DFT results

crystal  method  remark  formation energy [eV/atom]
Si0.54Mg0.4Ti0.06O1.067N0.356 glass  DFT (r2SCAN)  a learned potential made the glass  -2.427
Mg0.59Si0.41O1.209N0.134 glass  DFT (r2SCAN)  a learned potential made the glass  -2.730
Si0.49La0.42Ti0.09O0.971N0.546 glass  DFT (r2SCAN)  a learned potential made the glass  -2.591
amorphous Si66La22Al12 oxynitride with 36% N  DFT (r2SCAN)  a learned potential made the glass  -2.401
As28Sb20Se52 glass  r2SCAN+D3  a learned potential made the glass  -0.079
Si0.545Al0.405Y0.05O1.289N0.322 glass  DFT (r2SCAN)  a learned potential made the glass  -2.599